DFT results

r2SCAN run on copper mercury gallium sulfide (CuHg2GaS4) in I-42m, (110) surface finished: surface energy γ = 0.37 J/m^2
PBEsol run on barium rhodium antimonide (BaRh2Sb) in R-3m, (10-10) surface, 5.2 Å film finished: surface energy γ = 0.88 J/m^2
r2SCAN run on intermetallic Sm2Co15Ga2 in R-3m, (01-11) surface finished: surface energy γ = 1.98 J/m^2
r2SCAN run on WSi2B2 in Aea2, (100) surface finished: surface energy γ = 1.77 J/m^2
PBEsol run on LiRh2Si2 in P4/mbm, (111) surface finished: surface energy γ = 1.64 J/m^2
r²SCAN+rVV10 run on Cu3Ga5As2Te6 in I-43m, (111) surface (remark: may be polar) finished: surface energy γ = 0.75 J/m^2
r²SCAN+rVV10 run on silver bismuth telluride (Ag3BiTe4) in P-1, (011) surface finished: surface energy γ = 0.40 J/m^2
r2SCAN run on chalcopyrite ZnSnSb2, (213) surface (remark: may be polar) finished: surface energy γ = 0.59 J/m^2
r2SCAN run on Sc2MnAl3 in R-3m, (20-25) surface finished: surface energy γ = 1.67 J/m^2
r2SCAN run on zirconium titanium nitride (ZrTi4N) in C2/c, (100) surface, terminated by a half-occupied layer of Zr over Ti finished: surface energy γ = 2.12 J/m^2
r2SCAN run on intermetallic MoAl3 in C2/m, (001) surface, terminated by Al over Al and Mo finished: surface energy γ = 2.15 J/m^2
r2SCAN run on barium gallium oxide (BaGa2O4) in Pna2_1, (110) surface finished: surface energy γ = 0.85 J/m^2
r2SCAN run on calcium hafnium tin oxide (Ca3HfSnO7) in Pmc2_1, (100) surface finished: surface energy γ = 0.97 J/m^2
LDA run on intermetallic ZrPd2In in P4/mmm, (110) surface, 7.2 Å film (remark: doubtful: it includes the strain energy of another functional's geometry) finished: surface energy γ = 1.41 J/m^2
r2SCAN run on intermetallic Hf2V3Re in P6_3/mmc, (11-20) surface finished: surface energy γ = 2.67 J/m^2
r2SCAN run on tantalum cobalt boride (Ta2CoB3) in P6/mmm, (20-21) surface, no spin finished: surface energy γ = 2.73 J/m^2
r²SCAN+U+rVV10 run on copper chromium oxide (CuCr2O7) in C2/c, (11-2) surface finished: surface energy γ = 0.39 J/m^2
r2SCAN run on ZrTiN in Pmmn, (102) surface finished: surface energy γ = 1.59 J/m^2
r2SCAN run on intermetallic CoOs3 in Pm-3m, (221) surface, no spin finished: surface energy γ = 3.06 J/m^2
r²SCAN+rVV10 run on NaO2Cl in C2/c, (110) surface, 12.9 Å film finished: surface energy γ = 0.29 J/m^2
r2SCAN run on FeAl6 in Cmcm, (101) surface, no spin finished: surface energy γ = 1.28 J/m^2
r2SCAN run on ScGa3S6 in P31, (01-12) surface (remark: perhaps lowered by a distortion) finished: surface energy γ = 0.54 J/m^2
r2SCAN run on intermetallic CaCuAl in P-6m2, (11-22) surface (remark: perhaps lowered by a distortion) finished: surface energy γ = 0.77 J/m^2
r2SCAN run on lanthanum hafnium nitride (La4HfN5) in I4, (130) surface, terminated by N over La4HfN3 finished: surface energy γ = 0.75 J/m^2
r2SCAN run on rhodium ruthenium oxide (Rh2RuO6) in P4_2/mnm, (210) surface finished: surface energy γ = 1.69 J/m^2
r2SCAN run on A15 V3Ge, (211) surface finished: surface energy γ = 2.23 J/m^2
r2SCAN run on tantalum rhodium antimonide (Ta4Rh5Sb5) in I-4, (110) surface, terminated by a half-occupied layer of Sb over Rh finished: surface energy γ = 1.62 J/m^2
r²SCAN+rVV10 run on SiS2F12 in R-3, (01-18) surface finished: surface energy γ = 0.23 J/m^2
r2SCAN run on niobium manganese zinc silicide (Nb3Mn3ZnSi2) in Pnma, (110) surface finished: surface energy γ = 2.26 J/m^2
r2SCAN run on vanadium chromium boride (VCrB2) in Amm2, (111) surface, no spin finished: surface energy γ = 3.12 J/m^2
r²SCAN+rVV10 run on Na2Ga2GeS6 in Fdd2, (130) surface (remark: perhaps lowered by a distortion) finished: surface energy γ = 0.68 J/m^2
r2SCAN run on cobalt silicide (Co2Si) in Pnma, (013) surface, terminated by Co2Si over Co2Si finished: surface energy γ = 2.08 J/m^2